Simulation summary

[PBEsol] Rb3La3S3Te2Se in Cm: bulk modulus = 34 GPa
[r2SCAN+rVV10] Ba3MnUS6 in R-3c: electron mass (in the ab plane) = 27 m_e, electron mass (along c) = 26 m_e
[r2SCAN] Sc12MgNi6 in Im-3: field gradient's asymmetry (Ni) = 0.91, quadrupole coupling size (Ni) = 26.0 MHz, highest NQR line (Ni) = 14.7 MHz
[r2SCAN] NbFe9Al2 in P4/mmm: states at the Fermi level = 0.40 per eV per atom
[r2SCAN] HfSe3 in P21/m: band gap's slope at 300 K (by vibrations at a fixed lattice) = -0.30 meV/K, band gap's zero point shift (by vibrations at a fixed lattice) = -74 meV, band gap's shift at 300 K (by vibrations at a fixed lattice) = -128 meV
[r2SCAN+rVV10] U(BH4)4 in Cmcm: electron mass (along b) = 3.8 m_e, electron mass (along a) = 4.2 m_e, electron mass (along c) = 20 m_e
[r2SCAN] Rh2PdSb in I4/mmm: states at the Fermi level per eV per atom of its element (Rh 4d) = 1.17, states at the Fermi level per eV per atom of its element (Pd 4d) = 0.85, states at the Fermi level per eV per atom of its element (Sb 5s) = 0.026, states at the Fermi level per eV per atom of its element (Sb 5p) = 0.18
[r2SCAN + spin-orbit coupling] ZnIn2SnAs4 in I-42m (remark: The undoped crystal's own electrons and holes change the coefficient by 10 μV/K or more up to 10¹⁸ per cm³ at 300 K, up to 10¹⁹ at 600 K and up to 10¹⁹ at 900 K, and the second set's often at heavier doping and lower temperature too. Those values, of which some even have their sign reversed, hang on the gap, and on giving electrons and holes the same relaxation time. r2SCAN usually makes a gap too narrow. HSE06 gives these bands a gap of 0.49 eV): undoped Seebeck coefficient (a, 300 K) = -194 μV/K, undoped Seebeck coefficient (a, 600 K) = -114 μV/K, undoped Seebeck coefficient (a, 900 K) = -87 μV/K, undoped Seebeck coefficient (c, 300 K) = -190 μV/K, undoped Seebeck coefficient (c, 600 K) = -110 μV/K, undoped Seebeck coefficient (c, 900 K) = -83 μV/K